DFT results

PBEsol+DMFT gives the (100) surface plane of CaCo$_2$Si$_2$ (#139) (9.6 Å film) a largest long-lived d-shell local moment in the paramagnetic state of 0.319 Bohr magnetons, a maximum instantaneous local moment of a d shell of 1.364 Bohr magnetons and a quasiparticle mass enhancement of 1.358. PBEsol+DMFT gives Fe3Ni20B6 (Fm-3m) a largest long-lived d-shell local moment in the paramagnetic state of 2.789 Bohr magnetons and a maximum instantaneous local moment of a d shell of 2.938 Bohr magnetons. PBEsol+DMFT gives Ni$_2$Mo$_3$O$_8$ (#186) (-2% biaxial strain in the (0001) plane) (remark: doubtful: a label or description may not fit the structure that was computed) a largest long-lived d-shell local moment in the paramagnetic state of 1.863 Bohr magnetons and a maximum instantaneous local moment of a d shell of 1.917 Bohr magnetons. PBEsol+DMFT gives VB (Pnma) a largest long-lived d-shell local moment in the paramagnetic state of 0.060 Bohr magnetons, a maximum instantaneous local moment of a d shell of 1.763 Bohr magnetons and a quasiparticle mass enhancement of 1.179. PBEsol+DMFT predicts that CsTlRuBr$_6$ (#129) has a largest long-lived d-shell local moment in the paramagnetic state of 1.738 Bohr magnetons and a maximum instantaneous local moment of a d shell of 2.135 Bohr magnetons. PBEsol+DMFT predicts that MnAu$_6$Li (#12) has a largest long-lived d-shell local moment in the paramagnetic state of 3.881 Bohr magnetons and a maximum instantaneous local moment of a d shell of 3.963 Bohr magnetons. PBEsol+DMFT gives alpha-Ti a largest long-lived d-shell local moment in the paramagnetic state of 0.161 Bohr magnetons, a maximum instantaneous local moment of a d shell of 1.679 Bohr magnetons and a quasiparticle mass enhancement of 1.212. PBEsol+DMFT gives WMoSi (#59) a largest long-lived d-shell local moment in the paramagnetic state of 0.106 Bohr magnetons, a maximum instantaneous local moment of a d shell of 1.726 Bohr magnetons and a quasiparticle mass enhancement of 1.089.